| Formula | Symmetry | Case | Functional | Remark | Maximum zone-center phonon frequency (no LO-TO splitting) [cm⁻¹] |
|---|---|---|---|---|---|
| Heusler TiRu$_2$Al | - | - | GGA-PBEsol | without LO-TO splitting | 333 |
| AlHfCN | R3m | - | GGA-PBEsol | without LO-TO splitting | 700 |
| InGa5As6 | P3m1 | -3% uniaxial strain along [0001] | GGA-PBEsol | without LO-TO splitting | 276 |
| LaMgBN | P4/nmm | - | PET-OMat-S (machine-learned potential) | without LO-TO splitting | 1083 |